{"compound": "Sr2CuO4", "space_group": "I4/mmm", "system": "at 16 GPa", "method": "PBEsol+DMFT", "Sommerfeld constant [mJ/(mol K²)]": 1.981}
{"compound": "Mg2CoSi2", "space_group": "C2/m", "method": "r2SCAN meta-GGA", "E_hull [meV/atom]": 75, "E_coh per atom [eV/atom]": 3.74, "N(EF) [per eV per atom]": 0.31, "γ_band [mJ/(mol K²)]": 3.70, "mass per unit volume [g/cm³]": 3.50}
{"compound": "PtPdHgIn", "space_group": "Pmmm", "method": "PBEsol+DMFT", "Sommerfeld constant [mJ/(mol K²)]": 3.584}
{"compound": "Zn₇In₆", "space_group": "#166", "method": "r2SCAN meta-GGA", "E_hull [meV/atom]": 60, "E_coh per atom [eV/atom]": 1.85, "N(EF) [per eV per atom]": 0.32, "γ_band [mJ/(mol K²)]": 9.9, "mass per unit volume [g/cm³]": 7.09}
{"compound": "NbFeRu₂", "space_group": "#123", "method": "r2SCAN meta-GGA", "E_hull [meV/atom]": 31, "E_coh per atom [eV/atom]": 6.12, "N(EF) [per eV per atom]": 0.37, "γ_band [mJ/(mol K²)]": 3.48, "mass per unit volume [g/cm³]": 9.98}
{"compound": "Ba₃RhAu", "space_group": "#11", "method": "r2SCAN meta-GGA", "E_hull [meV/atom]": 33, "E_coh per atom [eV/atom]": 3.42, "N(EF) [per eV per atom]": 0.45, "γ_band [mJ/(mol K²)]": 5.30, "mass per unit volume [g/cm³]": 6.15, "energy of formation including the spin-orbit interaction [eV/atom]": -0.411}
{"compound": "La4Ag2N", "space_group": "I4/mmm", "method": "r2SCAN meta-GGA", "E_hull [meV/atom]": 60, "E_coh per atom [eV/atom]": 4.31, "N(EF) [per eV per atom]": 0.94, "γ_band [mJ/(mol K²)]": 15.47, "mass per unit volume [g/cm³]": 6.61}
{"compound": "La₄YSe₅", "space_group": "#139", "method": "r²SCAN+rVV10", "E_hull [meV/atom]": 20, "E_coh per atom [eV/atom]": 5.69, "N(EF) [per eV per atom]": 0.60, "γ_band [mJ/(mol K²)]": 14.1, "mass per unit volume [g/cm³]": 6.33}
{"compound": "non-crystalline Te₆₄Se₂₆P₁₀", "method": "r²SCAN+rVV10", "remark": "a learned potential made the glass", "phonon entropy Sph (T = 300 K) [k_B per atom]": 5.72, "ZPVE [meV/atom]": 21.5}
{"compound": "Co4Cu", "space_group": "I4/m", "method": "PBEsol+DMFT", "Sommerfeld constant [mJ/(mol K²)]": 89.05}
{"compound": "Li3Ni4Ge4", "space_group": "I-43m", "method": "r2SCAN meta-GGA", "E_hull [meV/atom]": 33, "E_coh per atom [eV/atom]": 3.85, "N(EF) [per eV per atom]": 0.36, "γ_band [mJ/(mol K²)]": 9.3, "mass per unit volume [g/cm³]": 5.22}
{"compound": "TaNb6WC4", "space_group": "P3m1", "system": "+0.5% biaxial strain in the (0001) plane", "method": "PBEsol+DMFT", "Sommerfeld constant [mJ/(mol K²)]": 9.12}
{"compound": "MoTaAlC", "space_group": "#187", "method": "PBEsol+DMFT", "Sommerfeld constant [mJ/(mol K²)]": 3.856}
{"compound": "LiUN₂", "space_group": "#141", "method": "r2SCAN meta-GGA", "CV at 50 K [J/(mol K)]": 11.2, "CV at 100 K [J/(mol K)]": 32.8, "CV at 200 K [J/(mol K)]": 66.0, "CV at 298 K [J/(mol K)]": 80.8, "CV at 600 K [J/(mol K)]": 94.4, "CV at 1000 K [J/(mol K)]": 97.6}
{"compound": "BeZnSn₂As₄", "space_group": "#82", "method": "r2SCAN meta-GGA", "CV at 50 K [J/(mol K)]": 56.8, "CV at 100 K [J/(mol K)]": 116.0, "CV at 200 K [J/(mol K)]": 165.6, "CV at 298 K [J/(mol K)]": 181.6, "CV at 600 K [J/(mol K)]": 194.4, "CV at 1000 K [J/(mol K)]": 197.6}
{"compound": "TaNb₃Ru₄", "space_group": "#123", "method": "r2SCAN meta-GGA", "E_hull [meV/atom]": 61, "E_coh per atom [eV/atom]": 6.84, "N(EF) [per eV per atom]": 0.87, "γ_band [mJ/(mol K²)]": 16.40, "mass per unit volume [g/cm³]": 11.31, "energy of formation including the spin-orbit interaction [eV/atom]": -0.286}